DFT results

DFT-PBEsol run on KAg2SbSe4 (I-42m) finished: unit cell volume = 449.9 Å³, number of formula units Z = 2, volume per atom = 28.12 Å³
DFT-PBEsol run on L10 CoPt finished: unit cell volume = 25.85 Å³, number of formula units Z = 1
PBE+U run on warwickite Fe2BO4 (Pnma) finished: unit cell volume (Z = 4) = 287.3 Å³, volume per atom = 10.26 Å³
DFT-PBE run on L12 Fe3Pd finished: unit cell volume (Z = 1) = 52.11 Å³
optPBE-vdW run on Cu2PbTe3 (Imm2) finished: unit cell volume (Z = 2) = 374.9 Å³
EAM (force field) run on hcp Cu finished: unit cell volume = 23.55 Å³, number of atoms in the cell = 2
DFT-PBEsol run on HfCoPtSi2 (Cmme) finished: unit cell volume = 284.6 Å³, number of atoms in the cell = 20
PET-OMat-S (machine-learned potential) run on CsK3NiO4 (Cm) finished: unit cell volume (Z = 2) = 375.0 Å³
PBE+D3(BJ) run on hexagonal GaTe finished: unit cell volume = 239.6 Å³, number of formula units Z = 4, volume per atom = 29.95 Å³
DFT-r2SCAN run on Li7BaZn4 (P-3m1) finished: unit cell volume (Z = 1) = 242.0 Å³, volume per atom = 20.17 Å³
DFT-PBE run on HfTaFe4 (P-3m1) finished: unit cell volume (12 atoms) = 163.0 Å³, volume per atom = 13.58 Å³
DFT-PBEsol run on Zr4TiNbN6 (P3m1) finished: unit cell volume (12 atoms) = 133.8 Å³, volume per atom = 11.15 Å³
DFT-r2SCAN run on NaLiTa2O6 (R32) finished: unit cell volume (hexagonal axes) = 337.9 Å³, number of atoms in the cell = 30
PET-OMat-S (machine-learned potential) run on Fe2PtPd (Pmmm) finished: unit cell volume (4 atoms) = 52.40 Å³, volume per atom = 13.10 Å³
r2SCAN+U run on beta-FeMoO4 (C2/m) finished: unit cell volume (48 atoms) = 661.9 Å³, volume per atom = 13.79 Å³
DFT-PBEsol run on Zr3C2Cl2 (P-3m1) finished: unit cell volume (14 atoms) = 239.4 Å³, volume per atom = 17.10 Å³